Calculated properties

TlSbO3 in R-3
functional: optB86b-vdW
cell volume V (hexagonal axes, 30 atoms): 534.6 Å³

tetragonal ScHfN₂ in #141
functional: r2SCAN
cell volume V: 182.9 Å³
number of formula units Z: 4

CsNb2Ge2As2 in I4/mmm
functional: r²SCAN+rVV10
cell volume V (14 atoms): 299.7 Å³

EuMn2Sb2 in P-3m1
functional: HSE06
remark: not the ground state; doubtful
cell volume V (Z = 1): 145.5 Å³

tetragonal MoCu₂Al in #123
functional: PBEsol
cell volume V (Z = 1): 51.75 Å³

YbFe2 in P63/mmc
functional: PBEsol
cell volume V (12 atoms): 172.0 Å³

triclinic CdPbGePAs in #1
functional: r²SCAN+SOC
cell volume V: 124.8 Å³
number of formula units Z: 1

Sc4SiGe3 in Cm
functional: MACE-MPA-0 (machine-learned potential)
cell volume V (16 atoms): 302.9 Å³

hexagonal ZnTe in #181
functional: r2SCAN
cell volume V (6 atoms): 155.5 Å³

monoclinic Al₃GaSe₆ in #8
functional: LDA
cell volume V (20 atoms): 524.9 Å³

orthorhombic CrTiO₄ in #31
functional: r²SCAN+U
cell volume V (12 atoms): 130.6 Å³

triclinic C₁₅H₁₆O₂S in #2
functional: r²SCAN+rVV10
cell volume V: 612.7 Å³
number of atoms in the cell: 68

Pb3Zn2S4Se in R3m
functional: PET-OMat-S (machine-learned potential)
remark: doubtful: it relaxed to a cell whose proportions differ from the given one's by over 8%
cell volume V (hexagonal axes): 763.2 Å³
number of formula units Z: 3

tetragonal Mn₃Pd₅CuPb in #123
functional: r2SCAN
cell volume V (Z = 2): 306.8 Å³

orthorhombic Ti₈Co₃Cu in #21
functional: r2SCAN
cell volume V (24 atoms): 356.6 Å³
volume per atom: 14.86 Å³

rhombohedral CaRh₁₂B₆ in #166
functional: r2SCAN
cell volume V (hexagonal axes, Z = 3): 714.2 Å³